* orthorhombic LaNi4Al (Cmmm): r²SCAN quadrupole coupling size (Al) 8.20 MHz, highest NQR line (Al) 2.22 MHz
* Hf2NbB2 (P4/mbm): r²SCAN quadrupole coupling size (Nb) 61.7 MHz, highest NQR line (Nb) 10.3 MHz, field gradient Vzz (B) 0.36 ×10²¹ V/m², field gradient's asymmetry (B) 0.28, quadrupole coupling size (B) 0.349 MHz, highest NQR line (B) 0.177 MHz
* ScCu2Au (Pmmn): r²SCAN quadrupole coupling size (Cu) 7.02 MHz, highest NQR line (Cu) 3.59 MHz
* PrRu2B2 (Fddd): r²SCAN quadrupole coupling size (B) 1.08 MHz, highest NQR line (B) 0.587 MHz
* orthorhombic HfCo5B2 (Immm): r²SCAN quadrupole coupling size (B) 0.483 MHz, highest NQR line (B) 0.242 MHz
* tetragonal Hf3ZnAl2 (P4/mmm): r²SCAN quadrupole coupling size (Al) 9.03 MHz, highest NQR line (Al) 2.71 MHz
* monoclinic IrI2Cl (C2/m): r²SCAN+rVV10 quadrupole coupling size (Cl) 38.3 MHz, highest NQR line (Cl) 19.8 MHz
* monoclinic BaLaInO4 (P21/c): r²SCAN quadrupole coupling size (La) 57.3 MHz, highest NQR line (La) 11.3 MHz, field gradient Vzz (In) -5.59 ×10²¹ V/m², field gradient's asymmetry (In) 0.65, quadrupole coupling size (In) 104 MHz, highest NQR line (In) 16.8 MHz